First-principles data

## HoNaSe2 (R-3m, rhombohedral)
r2SCAN+rVV10 results
elastic shear modulus: 30.8 GPa
modulus of elasticity: 75.4 GPa
Poisson's ratio: 0.22
ρ_calc: 5.79 g cm⁻³
bulk modulus −V(∂P/∂V): 44.4 GPa
A^U: 0.42

## Pt3GeSi2 (P21/m)
DFT-r2SCAN results
density of states at the Fermi level: 0.26 per eV per atom

## ordered In0.5GaAl0.5S3 (C2/c, monoclinic)
DFT-r2SCAN results
atomic volume: 20.4 Å^3/atom

## Sr2Mn3As2O2 (I4/mmm)
DFT-r2SCAN results
elastic shear modulus: 51.0 GPa
modulus of elasticity: 123 GPa
Poisson's ratio: 0.21
ρ_calc: 5.45 g cm⁻³
bulk modulus −V(∂P/∂V): 67.2 GPa
A^U: 0.22

## Rb2MnInBr6 (Fm-3m)
r2SCAN+U+rVV10 results
n(Rb 4p) per atom summed over filled states: 6.0
rubidium 4p band centre (filled states only, Fermi level at zero): -11.79 eV
n(Mn 3d) per atom summed over filled states: 5.2
manganese 3d band centre (filled states only, Fermi level at zero): -4.99 eV
n(In 5s) per atom summed over filled states: 1.4
indium 5s band centre (filled states only, Fermi level at zero): -4.55 eV

## tellurium trioxide (TeO3) (Pnma, orthorhombic)
DD-RSH-CAM with spin-orbit coupling results
offset of the lowest direct gap above the band gap calculated with DD-RSH-CAM: 0.02 eV

## AuRbSSe2 (C2/c, monoclinic)
r2SCAN+rVV10 results
electron effective mass m*: 1.10 m_e

## AsSbSe3 (101) surface (Pnma, orthorhombic)
r2SCAN+D4 results
E_surf: 0.26 J/m2